Computed values

DFT-r2SCAN predicts that Sn₂CoTb [P-1] has a DOS(EF) of 0.29 per eV per atom.
DFT-r2SCAN gives Co₉MgSc₂ [R-3m] a DOS(EF) of 0.78 per eV per atom.
DFT-r2SCAN predicts that Sc₄C₂Sb [Cmcm] has a DOS(EF) of 0.32 per eV per atom.
DFT-r2SCAN predicts that PtPd₃La₃ [Imm2] has a DOS(EF) of 0.62 per eV per atom.
DFT-r2SCAN predicts that Ca2ZnAl2 [C2/m] has a DOS(EF) of 0.60 per eV per atom.
r²SCAN+rVV10 predicts that Y₅Te₃ [P6₃/mcm] has a DOS(EF) of 0.51 per eV per atom.
r²SCAN+rVV10 gives TlEu2S3 [P-3m1] a DOS(EF) of 1.16 per eV per atom.
r²SCAN+rVV10 predicts that Hg2Cl5 [C2/c] has a DOS(EF) of 0.11 per eV per atom.
DFT-r2SCAN predicts that PdIrMg₂ [Fm-3m] has a DOS(EF) of 0.35 per eV per atom.
DFT-r2SCAN predicts that FeTa₄As [P4/mcc] has a DOS(EF) of 0.62 per eV per atom.
DFT-r2SCAN gives ZnAgSr₂ [P2₁/m] a DOS(EF) of 0.67 per eV per atom.
DFT-r2SCAN predicts that AlWSi [I4mm] has a DOS(EF) of 0.47 per eV per atom.
DFT-r2SCAN gives Sn₂CuMgLa [I-4m2] a DOS(EF) of 0.55 per eV per atom.
DFT-r2SCAN predicts that Y2MnNi4Ge3 [P-4m2] has a DOS(EF) of 0.61 per eV per atom.
DFT-r2SCAN gives Mg2Ti [P-3m1] a DOS(EF) of 0.53 per eV per atom.
DFT-r2SCAN gives AuPtBaAs₂ [P4/nmm] a DOS(EF) of 0.27 per eV per atom.
DFT-r2SCAN predicts that Fe₅Ti₃ [P4/mmm] has a DOS(EF) of 0.76 per eV per atom.
DFT-r2SCAN predicts that Ir₃Rh₄Fe₂ [C2/m] has a DOS(EF) of 0.81 per eV per atom.
DFT-r2SCAN predicts that Al₂ZnLa₄ [R-3m] has a DOS(EF) of 0.95 per eV per atom.
DFT-r2SCAN predicts that Al₂Pd₃ [I4/mmm] has a DOS(EF) of 0.30 per eV per atom.
DFT-r2SCAN predicts that AgSr₂Ge [P2₁/m] has a DOS(EF) of 0.62 per eV per atom.
DFT-r2SCAN predicts that AgRh₂La₄ [Cc] has a DOS(EF) of 0.83 per eV per atom.
DFT-r2SCAN gives Mo₂V₆Ta [C2/m] a DOS(EF) of 1.18 per eV per atom.
r²SCAN+rVV10 predicts that Pu₂CeNaSe₄ [P2/m] has a DOS(EF) of 0.49 per eV per atom.